DFT results

r²SCAN run on BaPtIn2Sn (I4mm) finished: DOS at EF = 0.42 per eV per atom
GGA-PBEsol run on ordered TaFe2Ga0.5Al0.5 (P4/mmm) finished: theoretical bandgap energy = 0.12 eV
r2SCAN+rVV10 run on K6MnS4 (P63mc), (10-10) surface, ending in K over 2 K finished: surface energy per unit area = 0.35 J m⁻²
r2SCAN+rVV10 run on C14H12Cl2N2O (P-1) finished: stiffness matrix element C44 = 6.8 GPa, stiffness matrix element C55 = 3.3 GPa, stiffness matrix element C66 = 6.4 GPa, stiffness matrix element C14 = 0.5 GPa, stiffness matrix element C15 = -1.4 GPa, stiffness matrix element C16 = -1.0 GPa
HSE06 + SOC run on lead zirconate (Cm), hole-type charge carriers finished: max. power factor/τ (T = 300 K) = 8.9 ×10¹⁰ W/(m K² s), max. power factor/τ (T = 600 K) = 29 ×10¹⁰ W/(m K² s), max. power factor/τ (T = 900 K) = 49 ×10¹⁰ W/(m K² s)
r2SCAN+rVV10 run on CsRb2YCl6 (P21/c) finished: magnitude of the Rb quadrupole coupling constant = 9.97 MHz, position of the highest-frequency peak in the rubidium NQR spectrum = 5.19 MHz, main component Vzz of the EFG tensor at Y = 1.53 ×10²¹ V/m², ηQ(Y) = 0.52
r²SCAN run on Mg2Ni2In3 (C2/m) finished: stiffness matrix element C11 = 118 GPa, stiffness matrix element C12 = 50.5 GPa, stiffness matrix element C13 = 49.8 GPa, stiffness matrix element C22 = 121 GPa, stiffness matrix element C23 = 68.8 GPa, stiffness matrix element C33 = 140 GPa
PBEsol0+SOC run on PbZnSeTe (P3m1) finished: theoretical lowest direct band-gap energy E_dir = 0.996 eV
r²SCAN run on ordered Mg0.25Zn0.75S0.5Se0.5 (Pm) finished: low-frequency dielectric constant = 8.6
HSE run on Rb3Bi2Cl9 (P321) finished: theoretical Eg^dir = 3.94 eV, theoretical SOC-corrected band gap = 2.78 eV, theoretical lowest direct energy gap with spin–orbit effects = 2.95 eV
r²SCAN run on CrAu5 (Pmmm) finished: net magnetization = 0.00 Bohr magnetons per atom
r²SCAN run on ordered Sr0.5Ca0.5RuO4 (P-3m1) finished: E_hull = 104 meV per atom, cohesive energy = 4.98 eV per atom, calculated density = 3.59 g cm⁻³
r2SCAN+rVV10 run on non-crystalline aluminum phosphorus silicon oxide (P/(Al+P+Si) = 0.25, Si/(Al+P+Si) = 0.14) (remark: a learned potential made the glass) finished: mass density (ρ) = 2.72 g cm⁻³
r2SCAN+rVV10 with HSE06 band edges run on silver selenate (001)/magnesium bromide (0001) heterojunction finished: band offset VBM(Ag2SeO4) − VBM(MgBr2) = 0.923 eV, band offset CBM(Ag2SeO4) − CBM(MgBr2) = -2.50 eV
r2SCAN+rVV10 with HSE06 band edges run on aluminum fluoride (11-20)/tetragonal barium titanate (110) heterojunction finished: band offset VBM(AlF3) − VBM(BaTiO3) = -3.68 eV, band offset CBM(AlF3) − CBM(BaTiO3) = 3.78 eV
DFT-LDA run on MgCoNi3O8 (R-3m) finished: N(E) within ~0.4 eV of EF = 0.690 states/eV per atom
r²SCAN run on Cu6ZnAl2 (C2/c) finished: Cu 3d projected DOS at the Fermi level (states/eV per Cu atom) = 0.065, Zn 3d projected DOS at the Fermi level (states/eV per Zn atom) = 0.007, Al 3p projected DOS at the Fermi level (states/eV per Al atom) = 0.30
r2SCAN+U run on Bi2Cu(SeO3)4 (P21/c) finished: main component Vzz of the EFG tensor at Bi = -13.2 ×10²¹ V/m², ηQ(Bi) = 0.45, magnitude of the Bi quadrupole coupling constant = 134 MHz, position of the highest-frequency peak in the bismuth NQR spectrum = 22.0 MHz, main component Vzz of the EFG tensor at Cu = -9.21 ×10²¹ V/m², ηQ(Cu) = 0.10
r²SCAN run on FeNi2Ge3 (Pnma) finished: shear modulus of elasticity = 63 GPa, Young's modulus = 163 GPa
r²SCAN run on Rh2CrGa (Fm-3m) finished: CIE L* = 80, CIELAB a* (+ red, − green) = 1, CIE 1976 b* coordinate = 5, CIELAB chroma C* = 5
r²SCAN run on Sr8PdAu2 (C2/m) finished: formation energy from the elements = -0.44 eV per atom
HSE06 with spin-orbit coupling where it matters, at 300 K run on InSn2Br5 (I4/mcm) finished: electron density-of-states effective mass (HSE06) = 1.12 mₑ
r2SCAN+rVV10 with HSE06 band edges run on Fm-3m Au(111) on P2/c ScTaO4(010) (remark: this method failed a lab check: a barrier's change between two metals on one substrate) finished: n-type Schottky barrier = 2.32 eV, p-type Schottky barrier = 3.47 eV
r2SCAN+rVV10 run on Sr5Bi3 (P63/mcm) finished: shear modulus of elasticity = 21.9 GPa, Young's modulus = 53.3 GPa, transverse contraction ratio = 0.21, calculated density = 5.84 g cm⁻³, bulk modulus (K) = 29.7 GPa, AU = 0.48; vs measured: density = 5.77 g/cm³ (Mn5Si3 type, X-ray diffraction)
HSE06 + SOC run on HfPtSi (Pnma), hole-type charge carriers finished: S (900 K, doping 1e+18 cm⁻³) = -19 uV/K, S (900 K, doping 1e+19 cm⁻³) = -17 uV/K, S (900 K, doping 1e+20 cm⁻³) = -1 uV/K, S (900 K, doping 1e+21 cm⁻³) = 71 uV/K
r²SCAN run on PbMgF6 (R-3) finished: main component Vzz of the EFG tensor at Pb = -2.21 ×10²¹ V/m², ηQ(Pb) = 0.00, main component Vzz of the EFG tensor at Mg = -0.196 ×10²¹ V/m², ηQ(Mg) = 0.00, magnitude of the Mg quadrupole coupling constant = 0.944 MHz, position of the highest-frequency peak in the magnesium NQR spectrum = 0.283 MHz
HSE run on substitutional Ni on the Ti site at the TiC(111)/4H-SiC(0001) interface, 3.05×10¹⁴ cm⁻² (remark: a lone dopant may differ; an idealized interface; the same calculation in r2SCAN failed its lab check on Si and Ge) finished: site energy w.r.t. the main interface site (substituting for Ti, 1st TiC atomic layer) = 0.00 eV, energy change on moving the impurity from the main interface site to the Ti site in the bulk of TiC = 2.09 eV
r2SCAN+rVV10 run on C6H4Cl2CoN2 (Pnma) (remark: elastically unstable) finished: stiffness matrix element C11 = 24.8 GPa, stiffness matrix element C12 = 6.6 GPa, stiffness matrix element C13 = 4.2 GPa, stiffness matrix element C22 = 37.1 GPa, stiffness matrix element C23 = 3.3 GPa, stiffness matrix element C33 = 16.8 GPa
r²SCAN run on RhSbSe3 (Pnma) finished: ⟨q_Bader⟩(Rh) = 0.35 e, ⟨q_Bader⟩(Sb) = 0.94 e, ⟨q_Bader⟩(Se) = -0.43 e
r2SCAN+rVV10 shifted to the HSE06 gap run on Rb3Pd2Br7 (I4/mmm) finished: ordinary index no at 589 nm (E ⊥ c) = 2.74, RI at 589 nm (along c) = 2.25
r²SCAN run on Sr3CuAg3 (C2/m) finished: avg. Bader vol. (Sr) = 22.4 Å³, avg. Bader vol. (Cu) = 24.6 Å³, avg. Bader vol. (Ag) = 36.0 Å³
DD-r2SCANH run on LiSb3O8 (P21/c) finished: theoretical bandgap energy = 4.30 eV